We ran r²SCAN+rVV10 on ThTe2I2 [No. 12] and found that its unit cell volume is 801.8 Å³ and its number of atoms in the cell is 20. We ran DFT (PBEsol) on HfTiCl6 [Fm-3m] and found that its unit cell volume is 924.6 Å³, its number of atoms in the cell is 32 and its volume per atom is 28.89 Å³. We ran DFT (PBEsol) on La6SbBi2As3 [C2] and found that its volume of the conventional unit cell is 755.9 Å³ and its number of atoms in the cell is 24. When Ta2WCu [Fm-3m] is calculated with AM05, the unit cell volume (Z = 4) is 252.1 Å³. We ran DFT (PBEsol) on PbCdSSe [No. 160] and found that its volume of the unit cell (hexagonal axes, Z = 3) is 286.8 Å³. When GdNi5Si3 [No. 62] is calculated with r2SCAN meta-GGA, the volume of the conventional unit cell (36 atoms) is 464.0 Å³ and the volume per atom is 12.89 Å³. We ran r2SCAN meta-GGA on harmunite (calcium ferrite) and found that its unit-cell volume is 296.0 Å³ and its number of atoms in the cell is 28. When NbSe2I2 [No. 12] is calculated with r²SCAN+D3(BJ), the unit cell volume (20 atoms) is 604.0 Å³. We ran rev-vdW-DF2 on Y2SSe2 [R3m] and found that its volume of the unit cell (hexagonal axes, 15 atoms) is 406.7 Å³. When CsPbIBr2 [P4/mmm] is calculated with DFT (PBE), the unit-cell volume (Z = 1) is 231.6 Å³ and the volume per atom is 46.32 Å³. When Li4Rh2CdPb [R3m] is calculated with MACE-MPA-0 (machine-learned potential), the cell volume V (hexagonal axes) is 390.6 Å³, the number of atoms in the cell is 24 and the volume per atom is 16.27 Å³. We ran DFT (PBEsol) on ordered In0.5Al0.25Ga0.25Se [No. 1] and found that its unit-cell volume is 206.2 Å³ and its number of atoms in the cell is 8. We ran GFN1-xTB (tight binding) on NbW3Se8 [No. 187] and found that its unit cell volume is 223.0 Å³ and its number of atoms in the cell is 12. When copper aluminum telluride [No. 156] is calculated with PET-OMat-S (machine-learned potential), the unit cell volume (Z = 1) is 112.7 Å³. When SnGeN2 [Ima2] is calculated with PET-OMAD-S (machine-learned potential), the unit cell volume (16 atoms) is 220.9 Å³ and the volume per atom is 13.81 Å³. When K4Zn4BiP3 [Pmm2] is calculated with r2SCAN meta-GGA, the volume of the conventional unit cell is 318.6 Å³ and the number of formula units Z is 1.